Computed values

With r2SCAN, we obtain for VWCrMn in F-43m an energy above the convex hull of 137 meV per atom, an atomisation energy per atom of 4.81 eV atom⁻¹, a N(E_F) of 0.36 per eV per atom, an unenhanced Sommerfeld coefficient γ of 3.36 mJ/(mol K²), a density of 10.98 g/cm3 and a heat of formation with spin-orbit effects included of 0.029 eV atom⁻¹.

With r2SCAN, we obtain for Sr2Ni2Ag in No. 71 an energy above the convex hull of 139 meV per atom, an atomisation energy per atom of 3.15 eV atom⁻¹, a N(E_F) of 0.46 per eV per atom, an unenhanced Sommerfeld coefficient γ of 5.35 mJ/(mol K²) and a density of 6.02 g/cm3.

Calculations on primitive tetragonal ErRh4B4 with r2SCAN yield an energy above the convex hull of 16 meV per atom, a N(E_F) of 0.46 per eV per atom, an unenhanced Sommerfeld coefficient γ of 9.72 mJ/(mol K²) and a density of 9.97 g/cm3.

Calculations on NbReSi in P-62m with r2SCAN yield an energy above the convex hull of 9 meV per atom, an atomisation energy per atom of 6.78 eV atom⁻¹, a N(E_F) of 0.70 per eV per atom, an unenhanced Sommerfeld coefficient γ of 4.95 mJ/(mol K²), a density of 11.45 g/cm3 and a heat of formation with spin-orbit effects included of -0.541 eV atom⁻¹.

With r2SCAN, we obtain for CaPdAs in No. 187 an energy above the convex hull of 0.0 meV per atom, an atomisation energy per atom of 4.08 eV atom⁻¹, a N(E_F) of 0.42 per eV per atom, an unenhanced Sommerfeld coefficient γ of 3.00 mJ/(mol K²) and a density of 5.78 g/cm3.

With r2SCAN, we obtain for Sc6C2ON2 in C2/m an energy above the convex hull of 13 meV per atom, an atomisation energy per atom of 6.43 eV atom⁻¹, a N(E_F) of 0.21 per eV per atom, an unenhanced Sommerfeld coefficient γ of 5.6 mJ/(mol K²) and a density of 3.89 g/cm3.

With r2SCAN, we obtain for ScRh3Si7 in No. 167 an energy above the convex hull of 2 meV per atom, an atomisation energy per atom of 5.48 eV atom⁻¹, a N(E_F) of 0.13 per eV per atom, an unenhanced Sommerfeld coefficient γ of 3.3 mJ/(mol K²) and a density of 5.69 g/cm3. When it is measured, the density is 5.706 g/cm³ (from lattice constants, X-ray diffraction).

Calculations on Sc5HfGa6 in No. 71 with r2SCAN yield an energy above the convex hull of 99 meV per atom, an atomisation energy per atom of 4.20 eV atom⁻¹, a N(E_F) of 0.43 per eV per atom, an unenhanced Sommerfeld coefficient γ of 12.4 mJ/(mol K²), a density of 6.14 g/cm3 and a heat of formation with spin-orbit effects included of -0.571 eV atom⁻¹.